Simulation summary

When antisite La on the Sc sublattice in orthorhombic LaScO<sub>3</sub> is calculated with r2SCAN with HSE06 band edges, the transition level above valence band (+1/0) is 0.69 eV and the transition level below conduction band (+1/0) is 5.16 eV.
When KUBr5 (C2/c) is calculated with r2SCAN+U, the electron mass (along a) is 33 m_e.
When AlGaTe<sub>3</sub> (No. 9) ((100) plane strained biaxially by -1%) is calculated with DFT (PBEsol), the lowest optical phonon at the zone centre (negative if imaginary) is 30.50 cm⁻¹.
When FePb<sub>3</sub>SeTe<sub>3</sub> (No. 160) is calculated with r2SCAN+rVV10 (remark: not the ground state), the volume is 29.5 Å³ per atom.
We ran DFT (r2SCAN) on Y<sub>4</sub>Mg<sub>3</sub> (No. 191) and found that its unscreened plasma energy of free electrons is 3.64 eV, its least unscreened plasma energy over polarisations is 2.94 eV, its lowest plasmon is 11.58 eV, its plasmonic quality −ε1/ε2 at 633 nm is 0.47, its sunlight absorbed by an opaque piece is 36 % and its daylight through a 10 nm film is 32 %.
We ran r2SCAN+rVV10 with HSE06 band edges on a Cr dopant on a Sb site in SrSb<sub>2</sub>F<sub>12</sub> (No. 2) and found that its emission width at 300 K (hole capture at charge -1) is 0.70 eV.
We ran RS-DDH on RbBeAs (No. 194) (using the RbBeP cell parameters) and found that its calculated smallest direct gap is 1.382 eV.
When a (10-10)-oriented BaMg<sub>2</sub>Bi<sub>2</sub> surface (No. 164) (half a plane of Ba termination above MgBi, from the bulk band edges) is calculated with r2SCAN+rVV10, the surface electron affinity is 1.92 eV.
When Ti<sub>2</sub>Sn<sub>3</sub>O<sub>10</sub> (No. 113) is calculated with hybrid DFT (HSE06), the calculated least direct gap is 3.37 eV and the calculated band gap with spin-orbit coupling is 3.38 eV.
When CePuAl4 (F-43m) is calculated with DFT (r2SCAN), the nearest neighbours (Al–Al) is 2.78 Å, the nearest neighbours (Ce–Al) is 3.27 Å and the nearest neighbours (Pu–Al) is 3.27 Å.
We ran r2SCAN+rVV10 on GaSn<sub>2</sub>Ge<sub>2</sub> (No. 141) and found that its volume is 27.2 Å³ per atom.
We ran r2SCAN+U on SrMg<sub>30</sub>TiO<sub>32</sub> (No. 123) and found that its energy above hull is 62 meV/atom and its density is 3.71 g/cm³.
When MgSc<sub>2</sub>HfN<sub>4</sub> (No. 10) is calculated with HSE06 + SOC, the undoped Seebeck coefficient with scattering by density of states (600 K) is -553 μV/K and the undoped Seebeck coefficient with scattering by density of states (900 K) is -411 μV/K.
We ran DFT (r2SCAN) on ScNbC<sub>2</sub> (No. 166) and found that its shear modulus is 175 GPa, its Young's modulus is 421 GPa, its Poisson ratio is 0.20, its density is 5.71 g/cm³, its hydrostatic bulk modulus is 234 GPa and its universal anisotropy index is 0.03.
We ran r2SCAN shifted to the HSE06 gap + SOC on Li7AuN2 (Cmmm) and found that its refractive index at long wavelengths is 3.86, its electronic permittivity is 14.9, its refractive index at 589 nm is 3.86, its birefringence at long wavelengths is 1.898, its birefringence at 589 nm is 1.123 and its onset of direct absorption at 1 per μm is 0.23 eV.
When negative charge carriers (e⁻) in Ca<sub>3</sub>SnH<sub>2</sub> (No. 63) is calculated with r2SCAN + SOC (remark: The undoped crystal's own electrons and holes change the coefficient by 10 μV/K or more up to 10¹⁸ per cm³ at 600 K and up to 10¹⁹ at 900 K, and the second set's often at heavier doping and lower temperature too. Those values hang on the gap, and on giving electrons and holes the same relaxation time. r2SCAN usually makes a gap too narrow. HSE06 gives these bands a gap of 0.51 eV), the Seebeck coefficient at 300 K (doping 1e+18 per cm³) is -372 μV/K, the Seebeck coefficient at 300 K (doping 1e+19 per cm³) is -184 μV/K and the Seebeck coefficient at 300 K (doping 1e+20 per cm³) is -55 μV/K.
When AgPO<sub>2</sub> (No. 6) is calculated with rev-vdW-DF2, the formation energy is -1.16 eV per atom.
When TiV<sub>2</sub>Fe (No. 71) is calculated with DFT (r2SCAN), the mean Bader charge (Ti) is 1.14 e, the mean Bader charge (V) is 0.18 e and the mean Bader charge (Fe) is -1.49 e.
We ran DFT (r2SCAN) on SrCa<sub>2</sub>Te<sub>3</sub> (No. 71) and found that its static dielectric constant is 11.5.
We ran r2SCAN+U on Li2FeW2O8 (P-1) and found that its electron effective mass is 7.10 electron masses.
We ran DFT (LDA) on HgZn<sub>4</sub>S<sub>5</sub> (No. 82) and found that its electron effective mass is 0.13 electron masses.
When interstitial Te in Li8N2Te (I41md) (in the growth that favours it most) is calculated with r2SCAN with HSE06 band edges (remark: further charges may be stable), the formation energy with Fermi level at valence band top (charge -1) is 7.99 eV and the formation energy with Fermi level at valence band top (charge -2) is 10.34 eV.
When MgCdGe<sub>2</sub>P<sub>4</sub> (No. 82) is calculated with DFT (PBEsol), the bulk modulus is 71 GPa.
We ran DFT (PBEsol) on the (110) surface of TiPt2Cu (P4/mmm) (9.1 Å film) and found that its work function is 4.85 eV.